First-principles data

rVV10 gives cubic Laves phase yttrium dialuminide a unit-cell volume (Z = 8) of 487.0 Å³. PBEsol predicts that B3P2Bi (space group P3m1) has a unit-cell volume of 170.5 Å³ and a number of formula units Z of 2. PET-OMat-S (machine-learned potential) predicts that GaAl2N3 (space group P63mc) has a unit-cell volume (Z = 2) of 132.0 Å³ and a volume per atom of 11.00 Å³. r2SCAN+SOC predicts that Ra₂SeF₂ (space group I4/mmm) has a unit-cell volume of 265.8 Å³, a number of atoms in the cell of 10 and a volume per atom of 26.58 Å³. HISS predicts that KSe₈ (space group I4/mmm) has a unit-cell volume of 639.6 Å³ and a number of formula units Z of 2. r2SCAN+U gives CsFe₂AsO₃(AsO₄) (space group P1) a unit-cell volume (Z = 1) of 188.8 Å³. r2SCAN predicts that UReB₄ (space group P6̄m2) has a unit-cell volume of 62.34 Å³ and a number of atoms in the cell of 6. SevenNet-l3i5 (machine-learned potential) predicts that GdY3Ir6Ga2 (space group R3m) has a unit-cell volume (hexagonal axes) of 655.5 Å³, a number of formula units Z of 3 and a volume per atom of 18.21 Å³.